Calculated properties

Q: What does r2SCAN+rVV10 with HSE06 band edges give for P42/nmc Nb4O5(100) on P3121 GaPO4(10-12) (remark: this method failed a lab check: a barrier's change between two metals on one substrate)?
A: The n-type Schottky barrier is 2.06 eV and the p-type Schottky barrier is 4.65 eV.

Task: estimate the r2SCAN+rVV10 with HSE06 band edges result for Pmn21 Cu3PSe4(010) contacted by R-3m SrSn2As2(0001) (remark: this method failed a lab check: a barrier's change between two metals on one substrate).
Answer: n-type Schottky barrier 0.159 eV and p-type Schottky barrier 0.913 eV

Task: estimate the r2SCAN+rVV10 with HSE06 band edges result for P42/mnm TiO2(101) contacted by P4/mmm FePd(101) (remark: this method failed a lab check: a barrier's change between two metals on one substrate).
Answer: n-type Schottky barrier 0.481 eV and p-type Schottky barrier 2.89 eV

Task: estimate the r2SCAN+rVV10 with HSE06 band edges result for P63/mmc MoS2(0001) contacted by Pm-3m VIr3(111) (remark: this method failed a lab check: a barrier's change between two metals on one substrate).
Answer: n-type Schottky barrier 0.533 eV and p-type Schottky barrier 0.913 eV

Q: What does r2SCAN with HSE06 band edges give for NbGa3 on AlN(0001) (remark: this method failed its lab check)?
A: The n-type Schottky barrier is 2.48 eV and the p-type Schottky barrier is 3.12 eV.

Q: What does r2SCAN+rVV10 with HSE06 band edges give for F-43m GaSb(111)B contacted by Fm-3m Al(111), lattice match 4 (remark: this method failed a lab check: a barrier's change between two metals on one substrate)?
A: The n-type Schottky barrier is 0.714 eV and the p-type Schottky barrier is -0.0992 eV.
In experiments on Al on GaSb, the Schottky barrier for electrons is 0.6 eV (300 K, n-type, highest reported value).

Q: What does r2SCAN with HSE06 band edges give for Au on CdS(10-10) (remark: this method failed a lab check: a barrier's change between two contacts on one III–V crystal; this method failed a lab check: a barrier's change between two nitrides or other such compounds on Si or Ge)?
A: The n-type Schottky barrier is 0.58 eV and the p-type Schottky barrier is 1.58 eV.
Measurements on Au on CdS find a Schottky barrier for electrons of 0.78 eV (298 K, vacuum-cleaved surface, photoresponse).

Q: What does r2SCAN+rVV10 with HSE06 band edges give for P2/c GdTaO4(11-1) contacted by I4/m Ta4N5(001) (remark: this method failed a lab check: a barrier's change between two metals on one substrate; 4f levels left out)?
A: The n-type Schottky barrier is 0.97 eV and the p-type Schottky barrier is 4.64 eV.

Q: What does r2SCAN+rVV10 with HSE06 band edges give for a Cr(110)/Y2SiO5(001) stack?
A: The n-type Schottky barrier is 2.60 eV.

Task: estimate the r2SCAN+rVV10 with HSE06 band edges result for Fm-3m Co2MnAl(110) on F-43m AlP(110) (remark: this method failed a lab check: a barrier's change between two metals on one substrate).
Answer: n-type Schottky barrier 0.65 eV and p-type Schottky barrier 1.62 eV

Q: What does r2SCAN+rVV10 with HSE06 band edges give for I4/mmm In(110) on P63/mmc InSe(0001) (remark: this method failed a lab check: a barrier's change between two metals on one substrate)?
A: The n-type Schottky barrier is -0.142 eV and the p-type Schottky barrier is 1.26 eV.

Q: What does r2SCAN+rVV10 with HSE06 band edges give for a Sb(0001)/Ta3N5(011) stack?
A: The n-type Schottky barrier is -0.03 eV.

Q: What does r2SCAN with HSE06 band edges give for the Er3Si5/AlN(0001) contact (remark: this method failed its lab check; 4f levels left out)?
A: The n-type Schottky barrier is 2.78 eV and the p-type Schottky barrier is 2.83 eV.

Task: estimate the r2SCAN with hybrid band edges result for an Al2Hf2O7/4H-SiC stack (remark: a learned potential made the glass; this method failed a lab check: barrier for electrons).
Answer: conduction-edge offset (barrier for electrons) 1.24 eV

Q: What does r2SCAN with HSE06 band edges give for the TiB2/CdTe(110) contact (remark: this method failed a lab check: a barrier's change between two contacts on one III–V crystal; this method failed a lab check: a barrier's change between two nitrides or other such compounds on Si or Ge)?
A: The n-type Schottky barrier is -0.10 eV and the p-type Schottky barrier is 1.35 eV.

Task: estimate the r2SCAN+rVV10 with HSE06 band edges result for a W(110)/AlF3(11−20) stack.
Answer: n-type Schottky barrier 3.05 eV